Compound	Symmetry	System	Method	Remark	Result
orthorhombic Ti₅Rh₄Au	Pmmm	-	r2SCAN	-	d(log moment)/d(log volume) 1.78; bulk modulus of elasticity 186 GPa
tetragonal La₂Ni₃P₄	P4̄m2	neutral nickel-site vacancy (V_Ni) (site 2 of 3), calculated in a cell of 36 atoms	r2SCAN	-	average displacement of first-nearest-neighbor atoms away from the defect site 0.016 Å; maximum host-atom displacement 0.062 Å
tetragonal InCu₅Ga₂	I4/mmm	-	HISS	doubtful: it includes the strain energy of another functional's geometry	energy of mixing ΔE_mix (reference states: In₃Ga and Cu₃Ga, both in space group Pm3̄m) 47.24 meV/atom
cubic Laves phase NaPt₂	-	-	r2SCAN	-	electric field gradient V_zz at Na 0.00 ×10²¹ V/m²
monoclinic Mg₂ZrO₄	C2/m	-	r2SCAN	-	average volume per atom 13 Å^3/atom
tetragonal YSc₂SiC	P4/mmm	-	r2SCAN	-	L* value 72; CIELAB red-green coordinate a* 0.00; b* coordinate in CIELAB colour space 2; chroma in the CIE L*a*b* colour space 2
SrCa2PdPt6B2	R-3m	-	r2SCAN	-	d_NN(Pt–B) 2.18 Å; d_NN(Pd–Pt) 2.78 Å; d_NN(Sr–Pt) 3.16 Å; d_NN(Ca–Pt) 3.20 Å
Sr3Cr(BO3)3	R-3	-	HSE06	-	calculated minimum direct energy gap 4.90 eV